{"formula": "InBSCl4", "sg": "F-43m", "xc": "DFT-PBEsol", "unit cell volume [Å³]": 659.4, "number of formula units Z": 4}
{"formula": "Ba2B2O5", "sg": "P2_1/c", "xc": "DFT-r2SCAN", "unit cell volume (36 atoms) [Å³]": 571.0}
{"formula": "SrIrIn4", "sg": "Pmma", "xc": "DFT-r2SCAN", "unit cell volume [Å³]": 290.6, "number of atoms in the cell": 12}
{"formula": "HgAl2O4", "sg": "P-42m", "xc": "MACE-MPA-0 (machine-learned potential)", "unit cell volume [Å³]": 98.12, "number of formula units Z": 1}
{"formula": "Ti5MnFe4Pt2", "sg": "P4/mmm", "xc": "DFT-PBE", "unit cell volume [Å³]": 164.6, "number of atoms in the cell": 12}
{"formula": "Na2Y5Bi4Se2", "sg": "R-3m", "xc": "r2SCAN+rVV10", "unit cell volume (hexagonal axes) [Å³]": 1216, "number of formula units Z": 3}
{"formula": "Tl2S", "sg": "R3", "xc": "r2SCAN+D3", "unit cell volume (hexagonal axes, 81 atoms) [Å³]": 2371, "volume per atom [Å³]": 29.27}
{"formula": "AlZr2Ti", "sg": "P4/mmm", "xc": "DFT-PBEsol", "unit cell volume [Å³]": 77.19, "number of atoms in the cell": 4}
{"formula": "Ti2Co3Zn", "sg": "R-3m", "xc": "DFT-PBEsol", "unit cell volume (hexagonal axes) [Å³]": 221.3, "number of atoms in the cell": 18}
{"formula": "wurtzite CuCl", "sg": "P6_3mc", "xc": "PET-OMAD-S (machine-learned potential)", "unit cell volume (Z = 2) [Å³]": 73.85}
{"formula": "Ru3CdAl4", "sg": "Pmmm", "xc": "r2SCAN+SOC", "unit cell volume [Å³]": 113.1, "number of formula units Z": 1}
{"formula": "K2MnI5Br", "sg": "I4mm", "xc": "DFT-PBEsol", "unit cell volume [Å³]": 638.9, "number of formula units Z": 2}
{"formula": "Ba2TaMoO6", "sg": "Fm-3m", "xc": "r2SCAN+U", "unit cell volume (40 atoms) [Å³]": 558.0}
{"formula": "Ta4Ru3Al", "sg": "P4/mmm", "xc": "r2SCAN+D3(BJ)-ATM", "unit cell volume (8 atoms) [Å³]": 128.0, "volume per atom [Å³]": 16.00}
{"formula": "Fr2Ga2P2O", "sg": "C2/m", "xc": "DFT-PBEsol", "unit cell volume (Z = 2) [Å³]": 351.3, "volume per atom [Å³]": 25.10}
{"formula": "Ga5P3As2", "sg": "R3m", "xc": "PET-OMat-S (machine-learned potential)", "unit cell volume (hexagonal axes) [Å³]": 659.9, "number of formula units Z": 3, "volume per atom [Å³]": 22.00}
{"formula": "wurtzite AlAs", "sg": "P6_3mc", "xc": "DFT (LDA)", "unit cell volume [Å³]": 89.28, "number of atoms in the cell": 4}
{"formula": "Ti4CoAlN2", "sg": "P-6m2", "xc": "DFT-r2SCAN", "unit cell volume [Å³]": 98.50, "number of atoms in the cell": 8}
{"formula": "Ir2Pt2Cu3", "sg": "P-1", "xc": "DFT-r2SCAN", "unit cell volume (7 atoms) [Å³]": 95.02, "volume per atom [Å³]": 13.57}
{"formula": "Mg2ZnV2O8", "sg": "C2/m", "xc": "DFT-PBEsol", "unit cell volume (26 atoms) [Å³]": 285.3}
{"formula": "GeSi3", "sg": "P3m1", "xc": "GFN1-xTB (tight binding)", "unit cell volume [Å³]": 90.24, "number of formula units Z": 1}
{"formula": "InGa4P3Sb2", "sg": "R3m", "xc": "HISS", "unit cell volume (hexagonal axes) [Å³]": 727.6, "number of formula units Z": 3}
{"formula": "Ge2N2O", "sg": "Cmc2_1", "xc": "PBE+rVV10L", "unit cell volume [Å³]": 279.9, "number of atoms in the cell": 20, "volume per atom [Å³]": 14.00}
{"formula": "AlIn2B2As5", "sg": "Cm", "xc": "DFT-PBEsol", "unit cell volume [Å³]": 407.2, "number of atoms in the cell": 20}